DFT results

TiTa3Si2 [Cmmm] was studied in DFT (r2SCAN), where its unit cell volume (Z = 4) equals 380.9 Å³.
ordered CdS0.5Se0.5 [Amm2] was studied in rev-vdW-DF2, where its unit cell volume (8 atoms) equals 184.7 Å³.
Within rSCAN, TiNiCuIn [F-43m] is found to have a conventional cell volume (16 atoms) of 229.4 Å³.
Within DFT-PBEsol, MgAg2Al2 [C2/m] is found to have a unit cell volume (10 atoms) of 172.3 Å³.
Within DFT-PBEsol, Nb5RuCN5 [P3m1] is found to have a volume of the conventional unit cell (12 atoms) of 127.9 Å³ and a volume per atom of 10.66 Å³.
Within DFT (r2SCAN), Cu2Ga [P-62m] is found to have a volume of the conventional unit cell of 113.0 Å³ and a number of formula units Z of 3.
Within r2SCAN+rVV10, C18H28CoF6O6 [P-1] is found to have a volume of the unit cell of 521.6 Å³ and a number of atoms in the cell of 59.
MgHfTiO5 [C2/m] was studied in DFT-PBEsol, where its cell volume V equals 393.9 Å³ and its number of formula units Z equals 4.
AuAlSiSe4 [I-4] was studied in DFT (r2SCAN), where its conventional cell volume equals 339.5 Å³ and its number of atoms in the cell equals 14.
Within MACE-MPA-0 (machine-learned potential), MgScPt6 [P4/mmm] is found to have a cell volume V of 127.3 Å³ and a number of atoms in the cell of 8.
Hg6ZnS2Se5 [R3m] was studied in hybrid DFT (HSE06), where its conventional cell volume (hexagonal axes, 42 atoms) equals 1155 Å³.
Hf2TaV3C4 [P-3m1] was studied in hybrid DFT (HSE06), where its conventional cell volume equals 125.2 Å³, its number of atoms in the cell equals 10 and its volume per atom equals 12.52 Å³.
Within DFT (r2SCAN), ordered Ba0.5Sr0.5HfO3 [Fm-3m] is found to have a unit cell volume of 571.2 Å³, a number of atoms in the cell of 40 and a volume per atom of 14.28 Å³.
Li5NbO4 [Pmmn] was studied in DFT (r2SCAN), where its unit cell volume (Z = 2) equals 212.4 Å³.
Within SevenNet-l3i5 (machine-learned potential), KNbO3 [Pm-3m] is found to have a unit cell volume of 66.76 Å³ and a number of atoms in the cell of 5.
WMoO6 [Fm-3m] was studied in DFT-PBEsol, where its unit-cell volume equals 438.1 Å³ and its number of atoms in the cell equals 32.
Within PET-OMAD-S (machine-learned potential), MoNb2CN2 [P3m1] is found to have a unit-cell volume (6 atoms) of 63.12 Å³.
Na2SrPbCl6 [R3] was studied in PET-OMat-S (machine-learned potential), where its unit-cell volume (hexagonal axes, Z = 3) equals 892.5 Å³.
Within SevenNet-0 (machine-learned potential), Fe3PdPt3Ni2 [Cm] is found to have a unit cell volume of 238.7 Å³, a number of atoms in the cell of 18 and a volume per atom of 13.26 Å³.
Within DFT (r2SCAN), BeCdZnSe3 [P3m1] is found to have a unit cell volume of 136.6 Å³, a number of formula units Z of 1 and a volume per atom of 22.77 Å³.
TaNb2VN4 [Pmm2] was studied in HSEsol+SOC, where its unit-cell volume (8 atoms) equals 79.61 Å³.
Cu2ZnSnS4 [I-42m] was studied in PET-MAD-S 1.6 (machine-learned potential), where its cell volume (Z = 2) equals 317.9 Å³ and its volume per atom equals 19.87 Å³.
In4NP2As [Pmm2] was studied in DFT-PBEsol, where its cell volume V (8 atoms) equals 184.8 Å³.
Within PBE+U, Cr2TiNbO8 [Imm2] is found to have a conventional cell volume of 256.8 Å³ and a number of formula units Z of 2.
Pb3SnSiS7 [P63] was studied in DFT (r2SCAN), where its unit cell volume (Z = 2) equals 597.1 Å³.
Within DFT-PBEsol, Au4InGa [C2] is found to have a unit cell volume of 218.3 Å³, a number of formula units Z of 2 and a volume per atom of 18.19 Å³.
ZrNb2TiSi4 [Pmm2] was studied in MS2 (remark: doubtful), where its unit cell volume equals 127.8 Å³, its number of formula units Z equals 1 and its volume per atom equals 15.98 Å³.
ScPdGa2 [Cmcm] was studied in DFT (r2SCAN), where its cell volume equals 268.5 Å³ and its number of atoms in the cell equals 16.
BaPdF4 [I4/mcm] was studied in DFT (r2SCAN), where its conventional cell volume (Z = 4) equals 415.7 Å³ and its volume per atom equals 17.32 Å³.
Within DFT (r2SCAN), Rb3LuF6 [P21/c] is found to have a conventional cell volume of 781.6 Å³ and a number of formula units Z of 4.
Within DFT (r2SCAN), Zr6CoIn2 [P-62m] is found to have a cell volume V (Z = 1) of 194.0 Å³ and a volume per atom of 21.56 Å³.
Sb2SeSTe [Cc] was studied in DFT-PBEsol, where its cell volume V (20 atoms) equals 577.8 Å³.